[r2SCAN+rVV10] rock-salt YP [Fm-3m]: unit cell volume (8 atoms) = 182.0 Å³
[r2SCAN+rVV10] KSnC3Sb [P-3m1]: unit cell volume (Z = 2) = 246.8 Å³
[DFT-PBEsol] monoclinic intermetallic AlCu7 [P2/m]: unit cell volume = 93.83 Å³, number of formula units Z = 1, volume per atom = 11.73 Å³
[optB86b-vdW] cubic stannous oxide (SnO) [P213]: unit cell volume = 143.9 Å³, number of formula units Z = 4, volume per atom = 17.99 Å³
[r2SCAN+rVV10] tetragonal bismuth magnesium oxide (Bi2MgO4) [P42/mbc]: unit cell volume (28 atoms) = 442.7 Å³
[DFT-r2SCAN] tetragonal Ca3YO3N [I-42m]: unit cell volume (Z = 8) = 910.1 Å³
[MACE-MPA-0 (machine-learned potential)] AgCd2GaTe4 [Pmn21]: unit cell volume (16 atoms) = 549.5 Å³, volume per atom = 34.34 Å³
[r2SCAN+rVV10] monoclinic KBr2Cl [P21/m]: unit cell volume (8 atoms) = 274.8 Å³, volume per atom = 34.35 Å³